DFT results

r²SCAN run on (210) WTaB2 surface (space group P21/m, No. 11) (remark: on (210), next to Ta) finished: barrier to splitting gaseous N2 in r2SCAN = 0.64 eV